First-principles data

Formula & Symmetry & System & Functional & Result \\
\hline
In$_{5}$GaSb$_{6}$ & C222 & biaxial ε$_{∥}$ = +3%, (010) plane & r²SCAN & first-shell Sb bond distance (max.) 2.879 Å; (010) out-of-plane strain -3.120 % \\
Ba$_{4}$Pt$_{2}$ZnCuSb$_{4}$ & Imm2 & -3% [001] uniaxial strain & r²SCAN & first-shell Sb bond distance (max.) 2.705 Å; average transverse strain 0.931 % \\